Q: What does PBEsol+DMFT give for orthorhombic Co5W in Cmmm (+2.4% biaxial strain in (001), no Poisson relaxation)?
A: The γ_el is 41.022 mJ/(mol K²).